At the r²SCAN level, δ-TiU2 shows a states at the Fermi level per eV per atom of its element (U 6d) of 0.20, a states at the Fermi level per eV per atom of its element (U 5f) of 1.49 and a states at the Fermi level per eV per atom of its element (Ti 3d) of 0.59.

According to r²SCAN, Ga2MnV [P4/mmm, no. 123] has a states at the Fermi level per eV per atom of its element (V 3d) of 1.15, a states at the Fermi level per eV per atom of its element (Mn 3d) of 0.42, a states at the Fermi level per eV per atom of its element (Ga 4s) of 0.017 and a states at the Fermi level per eV per atom of its element (Ga 4p) of 0.14.

At the r²SCAN level, Y2Sc [C2/m] shows a states at the Fermi level per eV per atom of its element (Y 4d) of 0.66 and a states at the Fermi level per eV per atom of its element (Sc 3d) of 0.84.

According to r²SCAN, CaScFe2Si2C [Cm] has a states at the Fermi level per eV per atom of its element (Ca 3d) of 0.17, a states at the Fermi level per eV per atom of its element (Sc 3d) of 0.49, a states at the Fermi level per eV per atom of its element (Fe 3d) of 0.57, a states at the Fermi level per eV per atom of its element (Si 3p) of 0.11 and a states at the Fermi level per eV per atom of its element (C 2p) of 0.13.

At the r²SCAN level, RuY2Zn2 [Immm, no. 71] shows a states at the Fermi level per eV per atom of its element (Y 4d) of 0.73, a states at the Fermi level per eV per atom of its element (Ru 4d) of 0.65 and a states at the Fermi level per eV per atom of its element (Zn 3d) of 0.015.

At the r²SCAN level, manganese mononitride [F-43m, no. 216] shows a states at the Fermi level per eV per atom of its element (Mn 3d) of 0.86 and a states at the Fermi level per eV per atom of its element (N 2p) of 0.45.

At the r²SCAN level, CaSn2 [Cmmm] shows a states at the Fermi level per eV per atom of its element (Ca 3d) of 0.25, a states at the Fermi level per eV per atom of its element (Sn 5s) of 0.064 and a states at the Fermi level per eV per atom of its element (Sn 5p) of 0.34.

At the r²SCAN level, IrSi2Y2 [P4/mbm, no. 127] shows a states at the Fermi level per eV per atom of its element (Y 4d) of 0.75, a states at the Fermi level per eV per atom of its element (Ir 5d) of 0.36 and a states at the Fermi level per eV per atom of its element (Si 3p) of 0.13.

At the r²SCAN level, Zr2NbPt [P4/mmm] shows a states at the Fermi level per eV per atom of its element (Zr 4d) of 0.64, a states at the Fermi level per eV per atom of its element (Nb 4d) of 1.38 and a states at the Fermi level per eV per atom of its element (Pt 5d) of 0.22.

According to r²SCAN, Cs2O12PaU3 [R-3m, no. 166] has a states at the Fermi level per eV per atom of its element (Pa 6d) of 0.004, a states at the Fermi level per eV per atom of its element (Pa 5f) of 0.018, a states at the Fermi level per eV per atom of its element (U 6d) of 0.002, a states at the Fermi level per eV per atom of its element (U 5f) of 3.57 and a states at the Fermi level per eV per atom of its element (O 2p) of 0.002.

At the r²SCAN level, B4RuY [Pbam, no. 55] shows a states at the Fermi level per eV per atom of its element (Y 4d) of 0.11, a states at the Fermi level per eV per atom of its element (Ru 4d) of 0.38 and a states at the Fermi level per eV per atom of its element (B 2p) of 0.070.

According to r²SCAN, AgCu2La6 [Immm, no. 71] has a states at the Fermi level per eV per atom of its element (La 5d) of 1.25, a states at the Fermi level per eV per atom of its element (La 4f) of 0.12, a states at the Fermi level per eV per atom of its element (Cu 3d) of 0.10 and a states at the Fermi level per eV per atom of its element (Ag 4d) of 0.082.